Simulation summary

Ca1 O3 P1 [#14] by r²SCAN → band center of the strongest IR absorption 1088 cm⁻¹, maximum IR mode intensity 687 km/mol, IR intensity summed over all modes 2776 km/mol, maximum polar LO phonon wavenumber 1172 cm⁻¹
Hg1 Mg1 Se2 [#31] by r2SCAN+rVV10 and r2SCAN → band center of the strongest IR absorption 273 cm⁻¹, maximum IR mode intensity 236 km/mol, IR intensity summed over all modes 948 km/mol, maximum polar LO phonon wavenumber 309 cm⁻¹
Ca4 O20 Si4 Sn1 Ti3 [#2] by r²SCAN → band center of the strongest IR absorption 844 cm⁻¹, maximum IR mode intensity 4254 km/mol, IR intensity summed over all modes 37642 km/mol, maximum polar LO phonon wavenumber 1014 cm⁻¹
YAlIrO6 [P-31c] by r2SCAN and HSE06 → band center of the strongest IR absorption 511 cm⁻¹, maximum IR mode intensity 4164 km/mol, IR intensity summed over all modes 9963 km/mol, maximum polar LO phonon wavenumber 758 cm⁻¹
MnGa2TeS3 [P1] by r2SCAN and HSE06 → band center of the strongest IR absorption 313 cm⁻¹, maximum IR mode intensity 584 km/mol, IR intensity summed over all modes 2129 km/mol, maximum polar LO phonon wavenumber 374 cm⁻¹
half-Heusler TiPdSn [#216] by r²SCAN → band center of the strongest IR absorption 218 cm⁻¹, maximum IR mode intensity 875 km/mol, IR intensity summed over all modes 912 km/mol, maximum polar LO phonon wavenumber 243 cm⁻¹
LiSmO2 [P21/c] by r²SCAN → band center of the strongest IR absorption 271 cm⁻¹, maximum IR mode intensity 601 km/mol, IR intensity summed over all modes 2914 km/mol, maximum polar LO phonon wavenumber 694 cm⁻¹
B1 P2 Rb3 [#15] by r2SCAN+rVV10 and r2SCAN → band center of the strongest IR absorption 1131 cm⁻¹, maximum IR mode intensity 1864 km/mol, IR intensity summed over all modes 2443 km/mol, maximum polar LO phonon wavenumber 1172 cm⁻¹